Zr3Si3N8 in R-3m
functional: PET-OMat-S (machine-learned potential)
unit cell volume (hexagonal axes): 466.8 Å³
number of atoms in the cell: 42

AgScP2S6 in P-31c
functional: PBE
unit cell volume: 505.4 Å³
number of atoms in the cell: 20
volume per atom: 25.27 Å³

In3Ga2AlSb6 in P3m1
functional: PBEsol
unit cell volume (12 atoms): 380.0 Å³
volume per atom: 31.67 Å³

chalcopyrite AgFeSe2 in I-42d
functional: vdW-DF3-opt2
unit cell volume (Z = 4): 373.1 Å³

BiScSeTe2 in R-3m
functional: rVV10
unit cell volume (hexagonal axes, Z = 6): 941.8 Å³

Co2O(PO4) in P4122
functional: r2SCAN
unit cell volume: 344.0 Å³
number of atoms in the cell: 32

Ge2ZrTiO6 in Pmm2
functional: PBEsol
unit cell volume: 130.8 Å³
number of formula units Z: 1
volume per atom: 13.08 Å³

VSe in Pnma
functional: PBEsol
unit cell volume (8 atoms): 121.3 Å³
volume per atom: 15.17 Å³

NaPdPCl6 in P-1
functional: r2SCAN+rVV10
unit cell volume: 489.8 Å³
number of formula units Z: 2

Y5Al3 in P63/mcm
functional: r2SCAN
unit cell volume: 442.9 Å³
number of formula units Z: 2

Zr5TaAl3C3 in Cm
functional: PET-MAD-S 1.6 (machine-learned potential)
unit cell volume (24 atoms): 401.2 Å³

Cd3PCl3 in P-3m1
functional: r2SCAN+rVV10
unit cell volume (14 atoms): 358.4 Å³

YPd2Ga3 in Cmcm
functional: r2SCAN
unit cell volume: 425.5 Å³
number of atoms in the cell: 24

monoclinic Ba2MgSi2O7
functional: r2SCAN
unit cell volume: 716.2 Å³
number of atoms in the cell: 48
volume per atom: 14.92 Å³

WPdGe in P4/nmm
functional: PBEsol
unit cell volume (Z = 2): 94.86 Å³
volume per atom: 15.81 Å³

L12 Pt3Sn in Pm-3m
functional: HISS+SOC
unit cell volume: 63.85 Å³
number of formula units Z: 1

YSn in Cmcm
functional: PBEsol
unit cell volume (8 atoms): 212.7 Å³

Li7AsTe2 in P63/mmc
functional: r2SCAN+rVV10
unit cell volume (Z = 2): 398.2 Å³

LiSmBi2 in P4/nmm
functional: r2SCAN
unit cell volume (8 atoms): 216.6 Å³

TlAgSe in P4/nmm
functional: rev-vdW-DF2
unit cell volume (Z = 2): 152.1 Å³

ZnAlGaSe3Te in P1
functional: PET-OMAD-S (machine-learned potential)
unit cell volume (Z = 1): 175.9 Å³
volume per atom: 25.13 Å³

Cu6AlAg in Cmmm
functional: PET-OMAD-S (machine-learned potential)
unit cell volume (16 atoms): 198.3 Å³

Tl2In2ZrTe4 in P-1
functional: PBEsol
unit cell volume (Z = 1): 276.9 Å³

Pb4Cd2TeSSe4 in C2
functional: WC
unit cell volume: 651.5 Å³
number of atoms in the cell: 24

Mg(IO3)2 in P21
functional: PBE
unit cell volume (Z = 2): 286.9 Å³
volume per atom: 15.94 Å³

AuCaBi in F-43m
functional: r2SCAN
unit cell volume (12 atoms): 329.4 Å³

Zr6P2N in C2/m
functional: r2SCAN
unit cell volume (18 atoms): 321.8 Å³

Mn3Pb in Fm-3m
functional: HISS
remark: not the ground state
unit cell volume (Z = 4): 353.2 Å³

AgI in P42/ncm
functional: r2SCAN+D4
unit cell volume (Z = 4): 274.6 Å³

BiSb3Se6 in Cm
functional: rVV10
unit cell volume: 587.0 Å³
number of atoms in the cell: 20

Sc2MnAgC in P4/mmm
functional: revTPSS
unit cell volume (Z = 1): 79.42 Å³
volume per atom: 15.88 Å³

hcp Ru in P63/mmc
functional: rev-vdW-DF2
unit cell volume: 27.53 Å³
number of atoms in the cell: 2